Formula  Space group  Theory  Result
CaY2GaN  P4/mmm  r2SCAN meta-GGA  Ca 3d PDOS at E_F (states/eV/Ca atom) 0.054; Y 4d PDOS at E_F (states/eV/Y atom) 0.13; Ga 4s PDOS at E_F (states/eV/Ga atom) 0.002; Ga 4p PDOS at E_F (states/eV/Ga atom) 0.050; N 2p PDOS at E_F (states/eV/N atom) 0.004
Pt2MgBaSi2  P-3m1, #164  r2SCAN meta-GGA  Ba 5d PDOS at E_F (states/eV/Ba atom) 0.41; Pt 5d PDOS at E_F (states/eV/Pt atom) 0.25; Si 3p PDOS at E_F (states/eV/Si atom) 0.59
Zn6Au2Ba  P4/mmm, #123  r2SCAN meta-GGA  Ba 5d PDOS at E_F (states/eV/Ba atom) 0.61; Au 5d PDOS at E_F (states/eV/Au atom) 0.066; Zn 3d PDOS at E_F (states/eV/Zn atom) 0.005
Sr3Pt5In6  Pmmn  r2SCAN meta-GGA  Sr 4d PDOS at E_F (states/eV/Sr atom) 0.43; Pt 5d PDOS at E_F (states/eV/Pt atom) 0.28; In 5s PDOS at E_F (states/eV/In atom) 0.072; In 5p PDOS at E_F (states/eV/In atom) 0.53